Simulation summary

Task: estimate the DFT (r2SCAN) result for LaPtSn in P-62m, hexagonal.
Answer: unit-cell volume (Z = 3) 215.3 Å³

Task: estimate the DFT (r2SCAN) result for PbTi2SnO6 in Amm2, orthorhombic.
Answer: unit-cell volume 267.6 Å³ and number of atoms in the cell 20

Q: What does DFT (r2SCAN) give for Cs2InCuO2 in C2/m, monoclinic?
A: The unit-cell volume (Z = 2) is 370.5 Å³.

Q: What does DFT (LDA) give for SnSi3Ge4 in Pmm2, orthorhombic?
A: The unit-cell volume (8 atoms) is 181.1 Å³ and the volume per atom is 22.64 Å³.

Q: What does r2SCAN+rVV10 give for HgSiTe2 in I4/mcm, tetragonal?
A: The unit-cell volume is 502.6 Å³, the number of atoms in the cell is 16 and the volume per atom is 31.41 Å³.

Q: What does r2SCAN+SOC give for Hf2GaAl3 in R-3m, rhombohedral?
A: The unit-cell volume (hexagonal axes, 18 atoms) is 303.4 Å³.

Task: estimate the DFT (r2SCAN) result for Ca2Cd2N in R-3m.
Answer: unit-cell volume (hexagonal axes) 340.2 Å³ and number of atoms in the cell 15

Q: What does MACE-MPA-0 (machine-learned potential) give for NaH2PO4 in Fdd2, orthorhombic?
A: The unit-cell volume (Z = 8) is 690.5 Å³.